Simulation summary

Cs2Ge2SiO7 [#2]
functional: r2SCAN+rVV10
calculated density: 4.44 g/cm^3
energy above the lowest-energy combination of other phases: 27 meV/atom
cohesive energy: 5.11 eV per atom

Pd12Au3Al [P4/mmm]
functional: r2SCAN meta-GGA
product of resistivity and electron mean free path along the least favourable axis: 9.42 ×10⁻¹⁶ Ω m²
spin polarization of the current: 3 %

calcium gallium oxide CaGa2O4 [#33]
functional: HSEsol
static dielectric constant κ: 11.3
experiment: CaGa2O4 (phase not stated): static permittivity = 10.6 (ceramic, microwave frequency, sintered at 1275 C)

Rb2KIF6 [P-1]
functional: r2SCAN meta-GGA
energy above the ground-state hull: 70 meV/atom
cohesive energy: 3.23 eV per atom
calculated density: 3.70 g/cm^3
DFT+SOC formation energy: -2.344 eV per atom